Task: estimate the PET-OMat-S (machine-learned potential) result for Be₂Si₂P₃Sb (C2).
Answer: lowest optical-branch frequency at the BZ center (negative for an imaginary mode) 134.4 cm^-1

Task: estimate the r²SCAN+rVV10 shifted to the HSE06 gap result for Tl₂O (R3̄m).
Answer: n_o(589 nm) 2.89 and index of refraction along c at a wavelength of 589 nm 2.95